Simulation summary

We ran r²SCAN+rVV10 on C11H14N2O4 (P21) and found that its volume of the conventional unit cell (Z = 2) is 528.2 Å³ and its volume per atom is 8.520 Å³.
We ran r2SCAN on NaZnBi6 (R3m) and found that its cell volume V (hexagonal axes, Z = 6) is 1595 Å³.
We ran r2SCAN on Ta8W2Mo (C2/m) and found that its unit-cell volume is 381.7 Å³ and its number of atoms in the cell is 22.
We ran r2SCAN on Sn2AlNbO6 (Pmm2) and found that its unit-cell volume (Z = 1) is 127.3 Å³.
When Rb3PbCr2Cl9 (C2) is calculated with r²SCAN+U+rVV10, the unit cell volume is 833.4 Å³, the number of atoms in the cell is 30 and the volume per atom is 27.78 Å³.
When Ti2PtAu (P4/mmm) is calculated with PBEsol, the cell volume V is 61.87 Å³, the number of formula units Z is 1 and the volume per atom is 15.47 Å³.
We ran PBEsol on Pd2Ge (P4/nmm) and found that its cell volume V is 90.95 Å³ and its number of atoms in the cell is 6.
We ran rigid-ion Morse (force field) on BaSc2SnO6 (P4/mmm) and found that its unit cell volume (10 atoms) is 133.6 Å³.
When Sc2Zr2Au (I4/mmm) is calculated with PBEsol, the unit cell volume (10 atoms) is 210.1 Å³.
When Pt2InTe3 (P-3m1) is calculated with r²SCAN+rVV10, the conventional cell volume (12 atoms) is 297.6 Å³ and the volume per atom is 24.80 Å³.
We ran PET-OMAD-S (machine-learned potential) on Ti3Mo2Si3C8 (P3m1) and found that its volume of the unit cell (16 atoms) is 189.9 Å³.
When BSb (P63/mmc) is calculated with optB88-vdW, the volume of the conventional unit cell is 96.24 Å³, the number of atoms in the cell is 4 and the volume per atom is 24.06 Å³.
When Zr2GaC (P63/mmc) is calculated with SevenNet-0 (machine-learned potential), the conventional cell volume is 139.2 Å³ and the number of formula units Z is 2.
When Ba5Sn3 (I4/mcm) is calculated with r2SCAN, the cell volume V is 1413 Å³ and the number of formula units Z is 4.
When IrGe (Pnma) is calculated with PBE+D3, the unit-cell volume (Z = 4) is 124.1 Å³.
When Ce4Te3S4 (C2) is calculated with r²SCAN+rVV10, the cell volume V is 585.0 Å³ and the number of atoms in the cell is 22.
We ran PET-OMat-S+D3(BJ) (machine-learned potential) on Hg4STe3 (Cm) and found that its unit-cell volume is 524.1 Å³ and its number of formula units Z is 2.
We ran rev-vdW-DF2 on PbSi3C2Ge2 (P3m1) and found that its unit cell volume is 263.6 Å³, its number of atoms in the cell is 16 and its volume per atom is 16.47 Å³.
When HfO2 (Pca21) is calculated with PBE, the cell volume V is 135.0 Å³ and the number of formula units Z is 4.
When TaW2N3 (P-62m) is calculated with PBEsol, the unit-cell volume (Z = 1) is 61.42 Å³.
When ScO(OH)·H2O (Pmn21) is calculated with r²SCAN+D4, the unit cell volume (14 atoms) is 148.0 Å³.
We ran PET-OMat-S (machine-learned potential) on TiTa2Mo3 (P4/mmm) and found that its cell volume V (Z = 1) is 99.20 Å³ and its volume per atom is 16.53 Å³.
When MgErCu2 (Fm-3m) is calculated with r2SCAN (remark: not the ground state), the volume of the unit cell (Z = 4) is 282.4 Å³.
When BaCa3Sn8 (R32) is calculated with PET-MAD-S 1.6 (machine-learned potential), the unit cell volume (hexagonal axes) is 1205 Å³, the number of formula units Z is 3 and the volume per atom is 33.48 Å³.